First-principles data

Zn₂Sn₂SbP₃ [C2] by r²SCAN+rVV10 -> shear modulus 38.3 GPa, Young's modulus 96.7 GPa, Poisson ratio 0.26, density 4.98 g/cm³, hydrostatic bulk modulus 67.8 GPa, universal anisotropy index 0.56
Pd6CuIn [P4/mmm] by r²SCAN -> field gradient Vzz (Cu) -0.30 ×10²¹ V/m², field gradient's asymmetry (Cu) 0.00, quadrupole coupling size (Cu) 1.57 MHz, highest NQR line (Cu) 0.787 MHz, field gradient Vzz (In) -0.85 ×10²¹ V/m², field gradient's asymmetry (In) 0.00
Fe₃Al₂Si₄ [Cmcm], valence-band holes by r²SCAN + spin-orbit coupling (remark: The undoped crystal's own electrons and holes change the coefficient by 10 μV/K or more up to 10²¹ per cm³ at 300 K, up to 10²¹ at 600 K and up to 10²¹ at 900 K, and the second set's often at heavier doping and lower temperature too. Those values hang on the overlap, and on giving electrons and holes the same relaxation time) -> highest power factor over relaxation time (300 K) 0.0022 ×10¹⁰ W/(m K² s), highest power factor over relaxation time (600 K) 0.087 ×10¹⁰ W/(m K² s), highest power factor over relaxation time (900 K) 0.62 ×10¹⁰ W/(m K² s)
amorphous Al42Si40Ta18 oxynitride with 21% N by HSE06 (remark: a learned potential made the glass) -> theoretical gap with tail states 3.906 eV